{"compound": "Al2CuHf", "space_group": "P4/mmm, tetragonal", "method": "r2SCAN meta-GGA", "energy above hull (E_hull) [meV per atom]": 62, "atomization energy per atom [eV/atom]": 4.75, "DOS at EF [per eV per atom]": 0.32, "γ_bare [mJ/(mol K²)]": 3.04, "mass per unit volume [g cm⁻³]": 7.76, "formation energy with SOC [eV/atom]": -0.388}
{"compound": "CrFeAs", "space_group": "F-43m", "method": "r2SCAN meta-GGA", "energy above hull (E_hull) [meV per atom]": 225, "atomization energy per atom [eV/atom]": 3.72, "DOS at EF [per eV per atom]": 0.44, "γ_bare [mJ/(mol K²)]": 3.12, "mass per unit volume [g cm⁻³]": 6.67}
{"compound": "As2GaNi7", "space_group": "I4/mmm, tetragonal", "system": "+1% biaxial strain in the (001) plane", "method": "PBEsol+DMFT", "electronic specific heat coefficient Cel/T [mJ/(mol K²)]": 15.55}
{"compound": "amorphous S0.36Sb0.33Te0.31", "method": "r2SCAN+rVV10", "remark": "a learned potential made the glass", "phonon contribution to the entropy at 300 K [k_B per atom]": 5.18, "vibrational zero-point energy [meV per atom]": 25.3}
{"compound": "Br12MnTb7", "space_group": "R-3, rhombohedral", "method": "r2SCAN+rVV10", "vib. entropy (50 K) [J/(mol K)]": 168, "vib. entropy (100 K) [J/(mol K)]": 398, "vib. entropy (200 K) [J/(mol K)]": 704, "vib. entropy (298 K) [J/(mol K)]": 896, "vib. entropy (600 K) [J/(mol K)]": 1240, "vib. entropy (1000 K) [J/(mol K)]": 1494}
{"compound": "Pt2Sc3", "space_group": "P-3m1, trigonal", "method": "r2SCAN meta-GGA", "energy above hull (E_hull) [meV per atom]": 0.0, "atomization energy per atom [eV/atom]": 5.85, "DOS at EF [per eV per atom]": 0.50, "γ_bare [mJ/(mol K²)]": 5.85, "mass per unit volume [g cm⁻³]": 8.59, "formation energy with SOC [eV/atom]": -1.151}
{"compound": "Au5Ba8Ge", "space_group": "I-4, tetragonal", "method": "r2SCAN meta-GGA", "energy above hull (E_hull) [meV per atom]": 39, "atomization energy per atom [eV/atom]": 3.33, "DOS at EF [per eV per atom]": 0.74, "γ_bare [mJ/(mol K²)]": 24.5, "mass per unit volume [g cm⁻³]": 6.98, "formation energy with SOC [eV/atom]": -0.668}
{"compound": "SrGa3Al", "space_group": "I4mm", "method": "r2SCAN meta-GGA", "energy above hull (E_hull) [meV per atom]": 29, "atomization energy per atom [eV/atom]": 3.21, "DOS at EF [per eV per atom]": 0.20, "γ_bare [mJ/(mol K²)]": 2.35, "mass per unit volume [g cm⁻³]": 5.05}